First-principles data

trigonal NaAgCdSe2 (P3m1) | DFT-HSE06 | volume 24.6 Å³/atom
tetragonal ScZrIn2 (P4/mmm) | DFT-r2SCAN | volume 22.1 Å³/atom
tetragonal Y2GeS (I-42d) | DFT-PBEsol | volume 30.5 Å³/atom
orthorhombic K2Cu5Te5 (Cmcm) | r2SCAN+rVV10 | volume 25.1 Å³/atom